- hexagonal Ti(10-11)/monoclinic La2SiO5(010) stack, coincidence cell 2: r2SCAN+rVV10 with HSE06 band edges (remark: this method failed a lab check: a barrier's change between two metals on one substrate) Ec − EF at the interface 1.36 eV, EF − Ev at the interface 4.88 eV
- AuAl2/α-Ga2O3(0001) Schottky contact: r2SCAN with HSE06 band edges (remark: this method failed its lab check) Ec − EF at the interface 0.04 eV, EF − Ev at the interface 4.58 eV
- Rh(001) on KBr(110) (rock salt structure): r2SCAN+rVV10 with HSE06 band edges Ec − EF at the interface 2.24 eV
- monolayer PdSe2/AuIn2(111) interface: r2SCAN+rVV10 with HSE06 band edges (remark: the sheet didn't stay whole; this method failed a lab check: a barrier's change between two contacts, against spectra) Ec − EF at the interface 0.721 eV, EF − Ev at the interface 1.52 eV
- face-centered cubic Au(110)/rhombohedral NaHF2(01-12) stack: r2SCAN+rVV10 with HSE06 band edges (remark: this method failed a lab check: a barrier's change between two metals on one substrate) Ec − EF at the interface 3.99 eV, EF − Ev at the interface 5.42 eV
- B2 PrHg(110)/cubic SrTiO3(110) stack: r2SCAN+rVV10 with HSE06 band edges (remark: this method failed a lab check: a barrier's change between two metals on one substrate; 4f levels left out) Ec − EF at the interface 0.0597 eV, EF − Ev at the interface 3.28 eV
- orthorhombic VB(010)/trigonal CaMg2Sb2(10-11) stack: r2SCAN+rVV10 with HSE06 band edges (remark: this method failed a lab check: a barrier's change between two metals on one substrate) Ec − EF at the interface 0.36 eV, EF − Ev at the interface 0.82 eV
- ScN(001) (rock salt type) covered by In(101): r2SCAN+rVV10 with HSE06 band edges Ec − EF at the interface -0.38 eV